Simulation summary

Formula & Space group & Method & Result \\
\hline
cubic ordered Ge$_{0.125}$Si$_{0.875}$ & P$\bar{4}$3m & DFT (r2SCAN) & average linear coefficient of thermal expansion (CTE) at 1000 K 4.7 ppm/°C; average linear coefficient of thermal expansion (CTE) at 1300 K 4.8 ppm/°C \\
TiCoCu & Cmcm & DFT (r2SCAN) & theoretical band gap 0.0 eV \\